Calculations on Pr4SnBi2 (space group I-42d) with r2SCAN+rVV10 yield a unit cell volume (Z = 4) of 910.3 Å³.

Calculations on tetragonal antiperovskite Li2HOCl with DFT-LDA yield a unit cell volume (5 atoms) of 52.42 Å³.

Calculations on CuFeS2 (space group I-42d) with HSE06+D3 (remark: D3 may have made this false) yield a unit cell volume of 285.1 Å³, a number of formula units Z of 4 and a volume per atom of 17.82 Å³.

Calculations on Li3ClBr2 (space group Imm2) with GGA-PBEsol yield a unit cell volume (Z = 2) of 275.5 Å³ and a volume per atom of 22.96 Å³.

With rev-vdW-DF2, we obtain for AlSe (aluminium monoselenide) (space group R3m) a unit cell volume (hexagonal axes, 12 atoms) of 302.2 Å³.

With r2SCAN+rVV10, we obtain for GeTeS (space group Pmmn) a unit cell volume (Z = 2) of 163.4 Å³ and a volume per atom of 27.23 Å³.

With optB86b-vdW, we obtain for Ru3Ni3GeSi5 (space group P4mm) a unit cell volume of 152.4 Å³, a number of formula units Z of 1 and a volume per atom of 12.70 Å³.

Calculations on ScSbSe3 (space group P21/m) with GGA-PBEsol yield a unit cell volume of 264.6 Å³ and a number of atoms in the cell of 10.